monoclinic C10H10Br2Cl4CuN2 (C2/c) / r²SCAN+rVV10 / average Bader charge of N -1.36 e / average Bader charge of H 0.22 e / average Bader charge of Cu 0.97 e / average Bader charge of C 0.20 e / average Bader charge of Br 0.07 e / average Bader charge of Cl -0.64 e
NaTiBr4 (P2/m) / r²SCAN+U+rVV10 / average Bader charge of Na 0.87 e / average Bader charge of Ti 1.80 e / average Bader charge of Br -0.67 e
monoclinic Cd2CuTl3F9 (C2/m) / r²SCAN+U / average Bader charge of Tl 0.89 e / average Bader charge of Cu 1.46 e / average Bader charge of Cd 1.49 e / average Bader charge of F -0.79 e
Ti2Ru3As2 (R3m) / DFT (r2SCAN) / average Bader charge of Ti 1.43 e / average Bader charge of Ru -0.67 e / average Bader charge of As -0.42 e
CuMnF6 (P-1) / r²SCAN+U / average Bader charge of Cu 1.54 e / average Bader charge of Mn 2.29 e / average Bader charge of F -0.64 e
cubic Rh4LaSr (F-43m) / DFT (r2SCAN) / average Bader charge of Sr 1.26 e / average Bader charge of La 1.42 e / average Bader charge of Rh -0.67 e
triclinic NaAcS2O8 (P-1) / DFT (r2SCAN) / average Bader charge of Na 0.92 e / average Bader charge of Ac 2.46 e / average Bader charge of S 4.08 e / average Bader charge of O -1.44 e
orthorhombic MgLa3O (Pmmm) / r²SCAN+rVV10 / average Bader charge of La 0.73 e / average Bader charge of Mg -0.73 e / average Bader charge of O -1.45 e
tetragonal InNb2Ta (P4/mmm) / DFT (r2SCAN) / average Bader charge of Ta 0.00 e / average Bader charge of Nb 0.31 e / average Bader charge of In -0.63 e
rhombohedral GaCuCo2Sc4 (R-3m) / DFT (r2SCAN) / average Bader charge of Sc 1.45 e / average Bader charge of Co -1.40 e / average Bader charge of Cu -1.47 e / average Bader charge of Ga -1.52 e
monoclinic PrLaCs2Se4 (P2/m) / r²SCAN+rVV10 / average Bader charge of Cs 0.77 e / average Bader charge of La 1.86 e / average Bader charge of Pr 1.90 e / average Bader charge of Se -1.33 e
cubic Cr2AuTe4 (Fd-3m) / r²SCAN+rVV10 / average Bader charge of Au -0.23 e / average Bader charge of Cr 0.97 e / average Bader charge of Te -0.43 e